We ran r2SCAN+rVV10 on the (01-11) surface of Lu2O2S in P-3m1 and found that its surface electron affinity χ from a semilocal functional is 2.29 eV and its surface ionisation energy I at the semilocal level is 5.74 eV.